Calculated properties

Sr4Ba2N3H3 in C2/m (+0.5% (010) biaxial strain) was studied in DFT-PBEsol (remark: doubtful), where its hole conductivity effective mass (directional harmonic mean) equals 1.520 m₀.